r²SCAN gives Sr₅B₃O₉Cl (C222₁, No. 20) a cell volume of 1057 Å³, a number of formula units Z of 4 and a volume per atom of 14.68 Å³.
PBEsol gives AgAl (P21/m) a cell volume of 132.6 Å³ and a number of atoms in the cell of 8.